Simulation summary

KY2FeO6 [R-3, no. 148]
functional: PBEsol+DMFT
maximum dynamically screened moment of a d shell in the paramagnetic state: 2.888 μ_B
maximum equal-time d-shell moment: 3.149 μ_B

Ag2Cu2O3 [I41/amd, no. 141], at 9 GPa
functional: PBEsol+DMFT
maximum dynamically screened moment of a d shell in the paramagnetic state: 0.809 μ_B
maximum equal-time d-shell moment: 0.931 μ_B

Ir2NiGa [P4/mmm, no. 123]
functional: PBEsol+DMFT
maximum dynamically screened moment of a d shell in the paramagnetic state: 0.167 μ_B
maximum equal-time d-shell moment: 1.067 μ_B
QP mass enhancement: 1.233

Cu2NiO2 [R-3m]
functional: PBEsol+DMFT
maximum dynamically screened moment of a d shell in the paramagnetic state: 1.699 μ_B
maximum equal-time d-shell moment: 1.801 μ_B